Computed values

* CsVCl<sub>6</sub> (C2/m, no. 12): DFT (PBEsol) volume of the conventional unit cell 471.9 Å³, number of formula units Z 2
* Li2HgHfF8 (I-4): r2SCAN meta-GGA volume of the conventional unit cell 278.6 Å³, number of formula units Z 2
* Li<sub>2</sub>BaCd<sub>2</sub>Ge<sub>2</sub> (R-3m, no. 166): PET-MAD-S 1.6 (machine-learned potential) volume of the conventional unit cell (hexagonal axes, 21 atoms) 484.9 Å³
* monoclinic sodium nickelate: r2SCAN+U+rVV10 volume of the conventional unit cell (8 atoms) 77.76 Å³
* H4SnNCl3 (R3): GAM volume of the conventional unit cell (hexagonal axes, Z = 3) 560.8 Å³
* Re<sub>5</sub>B<sub>2</sub>P (I4/mcm, no. 140): r2SCAN meta-GGA volume of the conventional unit cell (32 atoms) 381.1 Å³
* Mg<sub>3</sub>Hg<sub>3</sub>Se<sub>4</sub>Te<sub>2</sub> (P3m1, no. 156): DFT-LDA volume of the conventional unit cell 342.8 Å³, number of formula units Z 1
* ScInS<sub>2</sub> (P6<sub>3</sub>/mmc, no. 194): r2SCAN meta-GGA volume of the conventional unit cell 180.2 Å³, number of atoms in the cell 8, volume per atom 22.52 Å³
* WCu<sub>6</sub>Ti<sub>5</sub> (Cmmm, no. 65): r2SCAN meta-GGA volume of the conventional unit cell 339.2 Å³, number of atoms in the cell 24, volume per atom 14.13 Å³
* ZnAu<sub>2</sub>GeS<sub>2</sub>Se<sub>2</sub> (C2, no. 5): r2SCAN meta-GGA volume of the conventional unit cell 385.6 Å³, number of atoms in the cell 16, volume per atom 24.10 Å³
* Ni<sub>3</sub>Ga<sub>2</sub>Al (P-3m1, no. 164): r2SCAN meta-GGA volume of the conventional unit cell 71.10 Å³, number of atoms in the cell 6
* V<sub>3</sub>Ag (Cmmm, no. 65): SevenNet-l3i5 (machine-learned potential) volume of the conventional unit cell (Z = 2) 118.9 Å³